Computed values

PBEsol predicts that Nb₂Ru₃Co (R3̄m, rhombohedral) has a conventional cell volume (hexagonal axes, Z = 3) of 260.2 Å³ and a volume per atom of 14.45 Å³.

SevenNet-l3i5 (machine-learned potential) predicts that ScIn₃O₆ (Cm, monoclinic) has a conventional cell volume (20 atoms) of 268.6 Å³ and a volume per atom of 13.43 Å³.

r²SCAN gives CaNi₃Ga₂ (P6/mmm, hexagonal) a conventional cell volume of 266.6 Å³ and a number of formula units Z of 3.

r²SCAN+rVV10 predicts that SbAs₃Te₆ (P2₁/m, monoclinic) has a conventional cell volume of 627.8 Å³, a number of atoms in the cell of 20 and a volume per atom of 31.39 Å³.

MACE-MPA-0+D3(BJ) (machine-learned potential) gives beta-InSe (P63/mmc) a conventional cell volume (8 atoms) of 242.8 Å³.

PBEsol gives BaRhAgIn₂ (I4mm, tetragonal) a conventional cell volume (Z = 2) of 244.6 Å³.

PBEsol predicts that Fe₅Co₂Ni (P4/mmm, tetragonal) has a conventional cell volume of 176.5 Å³ and a number of atoms in the cell of 16.

r²SCAN gives MgB₂Te₄ (I4/m, tetragonal) a conventional cell volume (14 atoms) of 373.7 Å³ and a volume per atom of 26.70 Å³.

r²SCAN predicts that Na₂ZnSnO₄ (Pc, monoclinic) has a conventional cell volume (Z = 2) of 232.3 Å³.

r²SCAN+U gives Li6Mn5Fe(BO3)6 (Pm) a conventional cell volume of 360.4 Å³, a number of atoms in the cell of 36 and a volume per atom of 10.01 Å³.

PBEsol gives Ba₄PI₄Br (C2/m, monoclinic) a conventional cell volume (20 atoms) of 881.6 Å³.

BKS (force field) gives α-cristobalite SiO2 (P41212) a conventional cell volume (Z = 4) of 158.1 Å³ and a volume per atom of 13.18 Å³.